Calculated properties

At the BLYP level, Zn₃PbSSe₃ (Pmm2, no. 25) shows a CBM effective mass of 0.35 m0.
At the r2SCAN+rVV10 level, Sc₂SeSBr₂ (Pmm2, no. 25) shows a CBM effective mass of 1.50 m0.
At the r2SCAN level, Al₄C₂SeS (I-4, no. 82) shows a CBM effective mass of 0.33 m0.
At the r2SCAN+rVV10 level, CdNaSb (Pnma, no. 62) shows a CBM effective mass of 0.15 m0.
According to PBEsol, Rb₂Cs₂TeHI (Imm2, no. 44) has a CBM effective mass of 0.45 m0.
At the r2SCAN+rVV10 level, PbRaF₄ (P4/nmm, no. 129) shows a CBM effective mass of 0.63 m0.
At the r2SCAN+rVV10 level, TlKSe₃ (Cmc2₁, no. 36) shows a CBM effective mass of 0.29 m0.
At the HSE06 level, HgMg₂O₃ (C2/c, no. 15) shows a CBM effective mass of 0.25 m0.
At the r2SCAN level, TiAg₈S₆ (Pmn2₁, no. 31) shows a CBM effective mass of 0.36 m0.
When PbMg2 (Fm-3m) is measured, the electron mass is 0.04 m_e. At the r2SCAN level, antifluorite PbMg₂ shows a CBM effective mass of 0.25 m0.
At the r2SCAN level, NaIn(AsO4)F (C2/c) shows a CBM effective mass of 0.42 m0.
At the r2SCAN level, Pa₂SrK₂O₇ (I4/mmm, no. 139) shows a CBM effective mass of 15.00 m0.
According to revTPSS, ZnSiO3 (Amm2) has a CBM effective mass of 0.40 m0.
At the r2SCAN+rVV10 level, PbLa2Cl8 (C2/m) shows a CBM effective mass of 8.70 m0.
According to mBJ, ReLaRb₂N₄ (I-4, no. 82) (on the lattice of K2LaReN4) (remark: doubtful) has a CBM effective mass of 1.48 m0.
At the r2SCAN+D3(BJ) level, CuCs₂Fr₂Br₃ (Cmmm, no. 65) shows a CBM effective mass of 0.55 m0.